| Crystal | Space group | Method | Remark | Result |
|---|---|---|---|---|
| orthorhombic CoIr$_{2}$Ta | Ama2 | DFT (r2SCAN) | - | density 18.51 g/cm³; mean distance to the nearest neighbour 2.618 Å; lattice constant a 4.379 Å; lattice constant b 9.454 Å; lattice constant c 5.411 Å; mean distance from Ta to its 12 nearest neighbours 2.719 Å |
| tetragonal YC$_{2}$O$_{6}$ | I-42d | DFT (r2SCAN) | - | density 3.34 g/cm³; energy above competing phases 128 meV/atom; cohesive energy 6.04 eV/atom; states at Fermi level 0.67 per eV per atom |
| orthorhombic Co$_{3}$FeGe | Cmcm | DFT (r2SCAN) | - | density 8.85 g/cm³ |
| monoclinic NiCa$_{2}$ | C2/m | r2SCAN+rVV10 | - | density 2.69 g/cm³ |
| ScInTe3 | P21/m | DFT (r2SCAN) | - | density 5.193 g/cm³; mean distance to the nearest neighbour 2.805 Å; lattice constant a 7.410 Å; lattice constant b 4.311 Å; lattice constant c 11.32 Å; β of the conventional cell 106.3 ° |
| orthorhombic Ni$_{2}$La$_{2}$O$_{5}$ | Pbam | DFT (r2SCAN) | - | density 7.340 g/cm³; mean distance to the nearest neighbour 2.006 Å; lattice constant a 5.383 Å; lattice constant b 10.55 Å; lattice constant c 3.784 Å; mean distance from the Ni site to its 4 nearest neighbours 1.894 Å |
| SrCa2Fe6As6 | C2/m | DFT (r2SCAN) | - | density 5.53 g/cm³; energy above competing phases 8 meV/atom; cohesive energy 4.01 eV/atom; states at Fermi level 0.10 per eV per atom |
| amorphous Ge$_{13}$Sb$_{11}$Te$_{76}$ (at.%) | - | r2SCAN+rVV10 | a learned potential made the glass | density 5.649 g/cm³; Young's modulus 21.219 GPa; mean coordination 2.548; mean bond length 2.783 Å; formation energy 0.060 eV/atom |
| orthorhombic Tc$_{5}$W$_{2}$Ge$_{2}$ | Cmcm | DFT (r2SCAN) | - | density 12.79 g/cm³; energy above competing phases 27 meV/atom; cohesive energy 6.17 eV/atom; states at Fermi level 0.53 per eV per atom |
| monoclinic ZnCu$_{2}$SiTe$_{2}$S$_{2}$ | C2 | DFT (r2SCAN) | - | density 5.09 g/cm³; energy above competing phases 77 meV/atom; cohesive energy 3.43 eV/atom |
| Mn2WO5 | C2/c | r2SCAN+U | - | density 6.46 g/cm³; energy above competing phases 51 meV/atom |
| Pm5Ag3 | I4/mcm | DFT (r2SCAN) | - | density 7.83 g/cm³; energy above competing phases 44 meV/atom; states at Fermi level 0.95 per eV per atom |
| orthorhombic PtRuMnV | Pmmm | DFT (r2SCAN) | - | density 11.9 g/cm³ |
| trigonal AgCu$_{2}$Mg | P3m1 | DFT (r2SCAN) | - | density 7.15 g/cm³; energy above competing phases 66 meV/atom; cohesive energy 3.13 eV/atom; states at Fermi level 0.32 per eV per atom |
| hexagonal Cd$_{4}$PtSr | P-6m2 | DFT (r2SCAN) | - | density 8.71 g/cm³; energy above competing phases 53 meV/atom; cohesive energy 2.34 eV/atom; states at Fermi level 0.49 per eV per atom |
| orthorhombic Ni$_{5}$YGe$_{3}$ | Pnma | DFT (r2SCAN) | - | density 8.10 g/cm³; energy above competing phases -14 meV/atom; cohesive energy 4.86 eV/atom; states at Fermi level 0.45 per eV per atom |